Simulation summary

Within DFT (r2SCAN), Mg2ZrAg3 [P4/mmm] is found to have a shear modulus of 34.9 GPa, an elastic modulus of 91.6 GPa, a Poisson coefficient of 0.31, a crystal density of 6.86 g/cc, a modulus of hydrostatic compression of 81.5 GPa and an elastic anisotropy (universal index) of 1.6.
LaYV2O8 [I-4] (-1% equibiaxial strain in (100)) was studied in DFT (r2SCAN), where its total energy per atom referenced to zero strain equals 1.524 meV/atom and its average of the two in-plane principal stresses (tension taken as positive) equals -1.946 GPa.
Within DFT (r2SCAN), Ba6Cd2In [Fmmm] is found to have a ΔH_f of -0.3 eV atom⁻¹.
Within r2SCAN+U, Li4CoF7 [P1] (remark: the magnetic order is undecided) is found to have a site magnetic moment (max.) of 3.12 μ_B, a μ_0M_s of 0.00 T and an E(lowest non-FM order) − E(FM) of 0.0 meV per magnetic atom.
Within r2SCAN+rVV10, C4H5N3 [C2/c] is found to have a distance to the convex hull of 179 meV/atom, an E_coh of 4.78 eV atom⁻¹ and a crystal density of 1.50 g/cc.
ScNi4Sn [F-43m] was studied in DFT (r2SCAN), where its rms group velocity of electrons at the Fermi energy equals 2.66 10⁵ m/s, its intraband plasma frequency for a-axis polarisation equals 2.97 eV, its b-axis plasma frequency equals 2.97 eV and its c-axis plasma frequency equals 2.97 eV.
Within r2SCAN+rVV10, Tl4La3PuS8 [R-3m] is found to have a number of electrons in occupied 6d states per Pu atom of 2.0, a number of electrons in occupied 5f states per Pu atom of 5.3, a band center ε_5f − E_VBM of occupied Pu states of -0.59 eV, a number of electrons in occupied 3p states per S atom of 4.6 and a band center ε_3p − E_VBM of occupied S states of -2.58 eV.
Within DFT (r2SCAN), NiSc7Cl12 [R-3] is found to have an electron density-of-states effective mass of 3.8 m_e, an effective density of states in the conduction band at room temperature of 1.9e+20 per cm³, an energy difference from the first conduction band to the next with the same spin of 0.01 eV, an exchange splitting between the conduction band minima of the two spin channels of 0.02 eV, an effective hole mass of 12 m_e and a m_dh* of 4.4 m_e.
Within r2SCAN+rVV10, C24H28N2O6 [P-1] is found to have a m_e* of 15.00 m_e.
FeCo3 [Immm] was studied in DFT (r2SCAN), where its number of electrons in occupied 3d states per Fe atom equals 6.7, its occupied Fe 3d band centre relative to E_F equals -3.41 eV, its number of electrons in occupied 3d states per Co atom equals 7.7 and its occupied Co 3d band centre relative to E_F equals -3.20 eV.
ZrFe4Ni [F-43m] was studied in DFT (r2SCAN), where its Zr 4d partial density of states at the Fermi level per eV per Zr atom equals 0.78, its Fe 3d partial density of states at the Fermi level per eV per Fe atom equals 0.82 and its Ni 3d partial density of states at the Fermi level per eV per Ni atom equals 1.39.
Within r2SCAN+U, CeAm2TaO6 [P21/c] is found to have a crystal density of 10.18 g/cc.
Within DFT (r2SCAN), Sc4FeCo [P4/mmm] is found to have a μ_0M_s of 0.18 T and a spin polarisation at the Fermi level of 25 %.
CuAu5Zn4 [P4/mmm] was studied in DFT (r2SCAN), where its imaginary part of the dielectric constant due to interband transitions at 0.5 eV equals 66, its imaginary part of the dielectric constant due to interband transitions at 0.75 eV equals 30, its imaginary part of the dielectric constant due to interband transitions at 1 eV equals 13, its imaginary part of the dielectric constant due to interband transitions at 1.25 eV equals 5.8, its imaginary part of the dielectric constant due to interband transitions at 1.5 eV equals 3.7 and its imaginary part of the dielectric constant due to interband transitions at 2 eV equals 6.1.
Within r2SCAN+rVV10, β-ZrMo2O8 (001)/rhombohedral Ba2NF (10-14) is found to have a work of separation W_sep of 1.73 J/m2, a minimum distance across the interface d_min of 1.77 Å and an interfacial dipole of 3.28 eV.
GdVF6 [Fm-3m] was studied in r2SCAN+U, where its electric field gradient V_zz at Gd equals 0.33 ×10²¹ V/m², its (V_xx − V_yy)/V_zz at the Gd site equals 0.00, its absolute value of eQV_zz/h at the gadolinium nucleus equals 10.2 MHz, its highest zero-field quadrupole resonance frequency of the Gd nuclei equals 5.11 MHz, its electric field gradient V_zz at V equals 8.49 ×10²¹ V/m² and its (V_xx − V_yy)/V_zz at the V site equals 0.00.